Q: What does r2SCAN meta-GGA give for ScNi4Cd in F-43m?
A: The phonon energy ħω below which 50% of the resistivity ρ(77 K) arises is 17 meV.